DFT results

Within r2SCAN meta-GGA, Mn₆Co₅Ge(011) surface (Imm2, orthorhombic) is found to have a specific surface energy of 2.2 J m-2. CaNi₂Sb₂ (I4/mmm, tetragonal) was studied in BEEF-vdW, where its N(E) within ~0.2 eV of EF equals 0.506 states/eV per atom. Ti2TaV2B6 (Cmmm) was studied in r2SCAN meta-GGA, where its perceptual lightness L* equals 76, its CIELAB red-green coordinate a* equals 0.00, its color parameter b* equals 3 and its chroma (C*ab) equals 3. La₂CoGe₂ (C2/m, monoclinic) was studied in r2SCAN meta-GGA, where its single-crystal elastic constant C11 equals 122 GPa, its single-crystal elastic constant C12 equals 37.7 GPa, its single-crystal elastic constant C13 equals 39.5 GPa, its single-crystal elastic constant C22 equals 113 GPa, its single-crystal elastic constant C23 equals 49.6 GPa and its single-crystal elastic constant C33 equals 126 GPa. Within r2SCAN meta-GGA, Aurivillius-phase SrBi₂Ta₂O₉ (Cmc2₁, orthorhombic) is found to have an average LO phonon energy of 64 meV. Within AMSET without the carriers' screening of phonons (r2SCAN's bands fitted to HSE06's, with spin-orbit coupling), marcasite-type OsTe₂ (temperature: 300, bands: hse06, carriers: electrons, doping: 19) is found to have a μe (AMSET, 300 K) of 179 cm² V⁻¹ s⁻¹, an AMSET-calculated n-type mobility at room temperature along the axis with the second-highest mobility of 199 cm² V⁻¹ s⁻¹, a relative contribution of polar optical phonons to electron scattering in the pure crystal at room temperature of 98 %, a polar optical phonon scattering rate of electrons in the pure crystal at room temperature of 22.1 per ps, an electron mobility at n = 10¹⁹ cm⁻³ and 300 K (AMSET) of 118 cm² V⁻¹ s⁻¹ and an AMSET n-type conductivity at room temperature for n = 10¹⁹ cm⁻³ of 188 S/cm. Within HSE06+SOC, Sr3Al2Si2 (Immm) is found to have an undoped conductivity σ along lattice vector a divided by scattering time τ at room temperature of 200 ×10¹⁸ per Ω m s, an undoped conductivity σ along lattice vector a divided by scattering time τ at 600 K of 200 ×10¹⁸ per Ω m s, an undoped conductivity σ along lattice vector a divided by scattering time τ at 900 K of 200 ×10¹⁸ per Ω m s, an intrinsic b-axis conductivity per unit relaxation time (σb/τ) at room temperature of 160 ×10¹⁸ per Ω m s, an intrinsic b-axis conductivity per unit relaxation time (σb/τ) at T = 600 K of 160 ×10¹⁸ per Ω m s and an intrinsic b-axis conductivity per unit relaxation time (σb/τ) at T = 900 K of 160 ×10¹⁸ per Ω m s. Fe₈Si (I4/mmm, tetragonal) (in the ferromagnetic phase) was studied in DFT (PBEsol), where its a-axis lattice constant equals 7.277 Å, its c equals 3.447 Å, its crystal density equals 8.637 g cm⁻³ and its mean nearest-neighbour (NN) spacing equals 2.343 Å.